[HSE06+D3] TaWReSe6 (space group P1), neutral Se vacancy: total magnetic moment change ΔM upon vacancy formation = 0.00 μ_B
[r²SCAN+rVV10] MgZnO2 (space group I-42d, tetragonal), Vac_Zn⁰: total magnetic moment change ΔM upon vacancy formation = 2 μ_B